DFT results

We ran r2SCAN meta-GGA on nickel containing dissolved mercury at 600 kelvin and found that its Gibbs free energy of grain boundary segregation is -0.817 eV, its solute segregation energy at the strongest trapping site is -1.20 eV and its solute misfit volume is 9.51 Å^3.

We ran r2SCAN meta-GGA on copper containing dissolved barium at 500 kelvin and found that its Gibbs free energy of grain boundary segregation is -2.28 eV, its solute segregation energy at the strongest trapping site is -2.83 eV and its solute misfit volume is 25.4 Å^3.